PBEsol predicts that PtRh3Cu2Al6 (I4mm) has a unit cell volume of 318.0 Å³ and a number of atoms in the cell of 24. r2SCAN+rVV10 predicts that antifluorite Li2S (Fm-3m) has a volume of the unit cell of 182.5 Å³ and a number of formula units Z of 4. r²SCAN predicts that Hf5PbSnB8 (P-6m2) has a unit cell volume of 765.6 Å³ and a number of atoms in the cell of 60. PET-OMAD-S (machine-learned potential) predicts that ordered Mg0.75Hg0.25Te (P-43m) has a unit cell volume of 269.0 Å³ and a number of atoms in the cell of 8. PET-OMAD-S (machine-learned potential) gives HfTiN2 (P4/mmm) a unit cell volume of 41.78 Å³ and a number of formula units Z of 1. r²SCAN predicts that CdZn4Se5 (I-4m2) has a unit-cell volume of 477.2 Å³ and a number of formula units Z of 2. HSE06+D3 gives HgSO3F2 (P21/c) a conventional cell volume of 373.8 Å³ and a number of atoms in the cell of 28. optPBE-vdW gives Be5Hf (P6/mmm) a unit cell volume of 61.53 Å³, a number of atoms in the cell of 6 and a volume per atom of 10.25 Å³. PBE+D4 gives 2H-SiC (P63mc) a conventional cell volume (4 atoms) of 41.19 Å³. PBEsol predicts that Cd2SSe (P4/mmm) has a unit-cell volume of 84.51 Å³ and a number of atoms in the cell of 4. PBEsol gives Mg2HfZrN4 (P2/m) a cell volume of 89.86 Å³ and a number of formula units Z of 1. r²SCAN gives Pt8Zn2Sn (C2/m) a unit cell volume of 338.1 Å³, a number of formula units Z of 2 and a volume per atom of 15.37 Å³.